Computed values

* RuV5 (Cmmm, orthorhombic), under biaxial strain of -0.75% in the (100) plane: DFT (r2SCAN) longest V–X distance (X = first-shell neighbor) 2.987 Å, relative change in the (100) interplanar spacing 0.911 %